Calculated properties

[r²SCAN] V6MoGe (Cmmm): energy above hull = 41 meV/atom, cohesive energy = 4.89 eV/atom, states at Fermi level = 0.87 per eV per atom, unenhanced Sommerfeld coefficient = 16.48 mJ/(mol K²), density = 7.27 g/cm³
[r2SCAN+U] tetragonal BaMn2CmO5 (P4/mmm): energy above hull = 0.0 meV/atom, states at Fermi level = 0.09 per eV per atom, unenhanced Sommerfeld coefficient = 0.24 ×10⁻⁴ k_B/K per atom, density = 7.86 g/cm³, net moment = 6.96 μB per formula unit, formation energy with spin-orbit coupling = -2.741 eV/atom
[r2SCAN+rVV10] rhombohedral Bi8AuPd3 (R-3): energy above hull = 18 meV/atom, cohesive energy = 3.28 eV/atom, states at Fermi level = 0.39 per eV per atom, unenhanced Sommerfeld coefficient = 11.2 mJ/(mol K²), density = 11.64 g/cm³, formation energy with spin-orbit coupling = -0.125 eV/atom
[r2SCAN+rVV10] orthorhombic Bi2ZnMg2 (Ibam): energy above hull = 57 meV/atom, cohesive energy = 2.23 eV/atom, states at Fermi level = 0.16 per eV per atom, unenhanced Sommerfeld coefficient = 1.85 mJ/(mol K²), density = 7.06 g/cm³, formation energy with spin-orbit coupling = -0.127 eV/atom
[r2SCAN+rVV10] triclinic Ti2F13 (P-1): energy above hull = 142 meV/atom, cohesive energy = 3.75 eV/atom, states at Fermi level = 0.53 per eV per atom, unenhanced Sommerfeld coefficient = 18.6 mJ/(mol K²), density = 2.74 g/cm³
[r²SCAN] rhombohedral AlRb3Cs3F8 (R-3m): energy above hull = 49 meV/atom, cohesive energy = 4.00 eV/atom, states at Fermi level = 0.10 per eV per atom, unenhanced Sommerfeld coefficient = 3.6 mJ/(mol K²), density = 3.78 g/cm³
[r²SCAN] tetragonal PdNiSrSb2 (P4/nmm): energy above hull = 31 meV/atom, cohesive energy = 3.81 eV/atom, states at Fermi level = 0.52 per eV per atom, unenhanced Sommerfeld coefficient = 6.10 mJ/(mol K²), density = 7.41 g/cm³, formation energy with spin-orbit coupling = -0.674 eV/atom
[r²SCAN] tetragonal Sn4Ga3PdBa2 (P-4m2): energy above hull = 84 meV/atom, cohesive energy = 3.47 eV/atom, states at Fermi level = 0.40 per eV per atom, unenhanced Sommerfeld coefficient = 9.4 mJ/(mol K²), density = 6.70 g/cm³, formation energy with spin-orbit coupling = -0.496 eV/atom